Simulation summary

HSE06 hybrid DFT run on CrVNb3N5 [R3m] finished: D(E) averaged from about 0.2 eV below to about 0.2 eV above EF = 0.190 states/eV per atom, spin polarization around the Fermi energy = -38.97 %, max. atomic spin moment ms = 2.591 μ_B
r2SCAN meta-GGA run on FeAg2Al3Ga3 [P-62m] finished: D(E) averaged from about 0.2 eV below to about 0.2 eV above EF = 0.570 states/eV per atom